DFT results

AlAu₆Mg₅ (Immm) by r2SCAN -> ⟨V_Bader⟩(Mg) 5.7 Å^3, ⟨V_Bader⟩(Au) 28.5 Å^3, ⟨V_Bader⟩(Al) 7.5 Å^3
Ga₂O₁₄P₄Sr (P-1) by r2SCAN -> position of the strongest infrared absorption band 1008 cm⁻¹, intensity of the strongest IR band 2444 km/mol, summed IR intensity ΣI_IR 15314 km/mol, largest ωLO among the polar modes 1281 cm⁻¹
LaRh₄Sr (F-43m) by r2SCAN -> bare intraband plasma frequency ħω_p 4.19 eV, lowest volume plasmon energy Ep 9.53 eV, plasmonic figure of merit −ε′/ε″ at 633 nm 0.71, solar absorptance at zero transmittance 36 %, daylight transmission at 10 nm thickness 31 %, average interband ε₂ between 800 and 2500 nm 50
dialuminium titanium pentaoxide (C2/m), helium at an interstitial site (Heᵢ) by r2SCAN -> single-atom helium binding energy in the host -0.12 eV, change in cell volume induced by one extra helium atom 1.7 Å^3, change in total magnetic moment of the cell on adding one He atom 0.00 μB
MgNi₄O₈ (R-3m), gap: HSE06, wavelength: 589, thickness: 200 by r2SCAN+U -> calculated Kane energy EP of the lowest direct interband transition 0.00 eV
MgAu2Sn (P4/mmm) by PBEsol -> wavenumber of the lowest-lying optical phonon at the Brillouin zone centre (negative if imaginary) 28.14 cm⁻¹
Ag₂Cl₈TcTl (P-1) by r2SCAN+rVV10 -> dNN(Tc–Cl) 2.35 Å, dNN(Ag–Cl) 2.52 Å, dNN(Tl–Cl) 2.73 Å
Mg3P2 (P42/nmc) by r2SCAN -> dNN(Mg–P) 2.48 Å
Ca₂CrO₆V (C2/m) by HSE06 -> maximum local spin moment 2.749 μB
Ca₃MgPd₃ (Cmcm) by r2SCAN -> width of the hyperbolic region 0.00 eV, average interband ε₂ between 800 and 2500 nm 36
Br₅RbSTaTl (Imm2) by HSE06 (remark: doubtful: it includes the strain energy of another functional's geometry) -> alloy formation enthalpy from the I4mm parent compounds Tl₂TaSBr₅ and Rb₂TaSBr₅ 0.278 meV atom⁻¹
Ba₅Sb₄ (Cmce), holes by HSE06 with spin–orbit coupling -> S (600 K, doping 1e+18 cm⁻³) 512 μV/K, S (600 K, doping 1e+19 cm⁻³) 360 μV/K, S (600 K, doping 1e+20 cm⁻³) 171 μV/K, S (600 K, doping 1e+21 cm⁻³) 15 μV/K